First-principles data

Calculations on PbTi2SnO6 in Amm2 with GGA-PBEsol yield a computed Eg of 1.25 eV. With BLYP, we obtain for PbGe3SSe3 in Cm, #8 a computed Eg of 0.38 eV.